Computed values

Q: What does r2SCAN give for Ag4AuGa3 (I4/mmm)?
A: The convex hull distance ΔE_hull is 107 meV per atom, the cohesive energy per atom is 2.91 eV per atom, the D(E_F) is 0.30 per eV per atom, the γ_band is 5.68 mJ/(mol K²), the ρ is 10.25 g/cm3 and the ΔH_f (incl. SOC) is 0.014 eV per atom.

Task: estimate the r2SCAN result for YCu2Si2 (P4/nmm).
Answer: convex hull distance ΔE_hull 74 meV per atom, cohesive energy per atom 4.81 eV per atom, D(E_F) 0.32 per eV per atom, γ_band 3.80 mJ/(mol K²) and ρ 5.80 g/cm3

Q: What does r2SCAN give for La2IrPdAg (P4/nmm)?
A: The convex hull distance ΔE_hull is 47 meV per atom, the cohesive energy per atom is 5.05 eV per atom, the D(E_F) is 0.33 per eV per atom, the γ_band is 3.85 mJ/(mol K²), the ρ is 9.40 g/cm3 and the ΔH_f (incl. SOC) is -0.626 eV per atom.

Task: estimate the r2SCAN result for SrIr (Cmcm).
Answer: convex hull distance ΔE_hull 27 meV per atom, cohesive energy per atom 4.79 eV per atom, D(E_F) 0.44 per eV per atom, γ_band 2.08 mJ/(mol K²), ρ 8.32 g/cm3 and ΔH_f (incl. SOC) -0.318 eV per atom

Q: What does r2SCAN give for PuMg2As2 (P-3m1)?
A: The convex hull distance ΔE_hull is 0.0 meV per atom, the cohesive energy per atom is 3.48 eV per atom, the D(E_F) is 0.38 per eV per atom, the γ_band is 4.50 mJ/(mol K²), the ρ is 6.35 g/cm3 and the ΔH_f (incl. SOC) is -0.975 eV per atom.

Task: estimate the r2SCAN result for CuPt3O6 (Cmmm).
Answer: convex hull distance ΔE_hull 0.0 meV per atom, cohesive energy per atom 4.45 eV per atom, D(E_F) 0.16 per eV per atom, γ_band 3.7 mJ/(mol K²), ρ 11.06 g/cm3 and ΔH_f (incl. SOC) -0.664 eV per atom

Task: estimate the r2SCAN result for Tm5Zr3Ni16As12 (P-62m).
Answer: convex hull distance ΔE_hull 0.0 meV per atom, D(E_F) 0.49 per eV per atom, γ_band 41.8 mJ/(mol K²) and ρ 9.16 g/cm3

Q: What does r2SCAN give for Pd6Au2Ga (P42/mnm)?
A: The convex hull distance ΔE_hull is 36 meV per atom, the cohesive energy per atom is 4.05 eV per atom, the D(E_F) is 0.42 per eV per atom, the γ_band is 8.82 mJ/(mol K²), the ρ is 13.17 g/cm3 and the ΔH_f (incl. SOC) is -0.249 eV per atom.

Q: What does r2SCAN give for Y2Ir2Sn (Immm)?
A: The convex hull distance ΔE_hull is 22 meV per atom, the cohesive energy per atom is 6.04 eV per atom, the D(E_F) is 0.58 per eV per atom, the γ_band is 6.80 mJ/(mol K²), the ρ is 10.52 g/cm3 and the ΔH_f (incl. SOC) is -0.876 eV per atom.

Task: estimate the r2SCAN result for YbFe2P2 (I4/mmm).
Answer: convex hull distance ΔE_hull 0.0 meV per atom, cohesive energy per atom 4.46 eV per atom, D(E_F) 0.59 per eV per atom, γ_band 7.00 mJ/(mol K²), ρ 8.42 g/cm3 and ΔH_f (incl. SOC) -0.844 eV per atom

Q: What does r²SCAN+rVV10 give for Ta4Pd3Se16 (C2/m)?
A: The convex hull distance ΔE_hull is 10 meV per atom, the cohesive energy per atom is 4.56 eV per atom, the D(E_F) is 0.22 per eV per atom, the γ_band is 12.0 mJ/(mol K²), the ρ is 7.51 g/cm3 and the ΔH_f (incl. SOC) is -0.648 eV per atom.

Q: What does r2SCAN give for NiIr3Si2 (P-4m2)?
A: The convex hull distance ΔE_hull is 34 meV per atom, the cohesive energy per atom is 6.43 eV per atom, the D(E_F) is 0.54 per eV per atom, the γ_band is 7.56 mJ/(mol K²), the ρ is 13.5 g/cm3 and the ΔH_f (incl. SOC) is -0.520 eV per atom.

Task: estimate the r2SCAN result for FeNi3Rh (Cmcm).
Answer: convex hull distance ΔE_hull 95 meV per atom, cohesive energy per atom 4.83 eV per atom, D(E_F) 0.91 per eV per atom, γ_band 10.65 mJ/(mol K²) and ρ 9.52 g/cm3

Task: estimate the r2SCAN result for La2Ru2In (Immm).
Answer: convex hull distance ΔE_hull 73 meV per atom, cohesive energy per atom 4.90 eV per atom, D(E_F) 0.87 per eV per atom, γ_band 10.25 mJ/(mol K²) and ρ 8.34 g/cm3

Q: What does r2SCAN give for Hf6PdGa2 (P-62m)?
A: The convex hull distance ΔE_hull is 41 meV per atom, the cohesive energy per atom is 5.77 eV per atom, the D(E_F) is 0.73 per eV per atom, the γ_band is 15.48 mJ/(mol K²), the ρ is 12.28 g/cm3 and the ΔH_f (incl. SOC) is -0.443 eV per atom.

Q: What does r2SCAN give for La2Rh4GaP3 (P-4m2)?
A: The convex hull distance ΔE_hull is 64 meV per atom, the cohesive energy per atom is 5.41 eV per atom, the D(E_F) is 0.68 per eV per atom, the γ_band is 16.1 mJ/(mol K²) and the ρ is 8.22 g/cm3.

Q: What does r2SCAN give for Ba8Rh3Ag2 (C2/m)?
A: The convex hull distance ΔE_hull is 46 meV per atom, the cohesive energy per atom is 3.14 eV per atom, the D(E_F) is 0.55 per eV per atom, the γ_band is 16.8 mJ/(mol K²) and the ρ is 4.95 g/cm3.

Task: estimate the r²SCAN+rVV10 result for Ca4BiAsN (I4mm).
Answer: convex hull distance ΔE_hull 96 meV per atom, cohesive energy per atom 3.92 eV per atom, D(E_F) 0.41 per eV per atom, γ_band 6.65 mJ/(mol K²), ρ 4.38 g/cm3 and ΔH_f (incl. SOC) -1.181 eV per atom

Task: estimate the r2SCAN result for Ti6Os7Al16 (Fm-3m).
Answer: convex hull distance ΔE_hull 92 meV per atom, cohesive energy per atom 5.43 eV per atom, D(E_F) 0.55 per eV per atom, γ_band 37.4 mJ/(mol K²), ρ 7.65 g/cm3 and ΔH_f (incl. SOC) -0.514 eV per atom

Q: What does r²SCAN+rVV10 give for CrTeS (R-3m)?
A: The convex hull distance ΔE_hull is 119 meV per atom, the cohesive energy per atom is 3.71 eV per atom, the D(E_F) is 0.36 per eV per atom, the γ_band is 2.55 mJ/(mol K²), the ρ is 5.29 g/cm3 and the ΔH_f (incl. SOC) is -0.596 eV per atom.

Q: What does r2SCAN give for Y6RhP2Se3 (C2/m)?
A: The convex hull distance ΔE_hull is 44 meV per atom, the cohesive energy per atom is 5.52 eV per atom, the D(E_F) is 0.47 per eV per atom, the γ_band is 13.3 mJ/(mol K²) and the ρ is 5.47 g/cm3.

Task: estimate the r2SCAN result for Ag2SF (Imma).
Answer: convex hull distance ΔE_hull 9 meV per atom, cohesive energy per atom 3.04 eV per atom, D(E_F) 0.38 per eV per atom, γ_band 3.60 mJ/(mol K²) and ρ 6.81 g/cm3

Task: estimate the r2SCAN result for Mg14ZrMn (Amm2).
Answer: convex hull distance ΔE_hull 52 meV per atom, cohesive energy per atom 2.02 eV per atom, D(E_F) 0.40 per eV per atom, γ_band 15.0 mJ/(mol K²) and ρ 2.29 g/cm3

Task: estimate the r2SCAN result for Sr2NiAgAs4 (Amm2).
Answer: convex hull distance ΔE_hull 87 meV per atom, cohesive energy per atom 3.52 eV per atom, D(E_F) 0.46 per eV per atom, γ_band 8.72 mJ/(mol K²) and ρ 6.11 g/cm3